PBEsol gives BiCuO2 (space group R-3m) a volume of the conventional unit cell (hexagonal axes) of 204.7 Å³ and a number of formula units Z of 3. PBEsol gives orthorhombic Tl2Ga2SeTe3 (space group Fmm2) a cell volume V of 913.1 Å³, a number of formula units Z of 4 and a volume per atom of 28.54 Å³.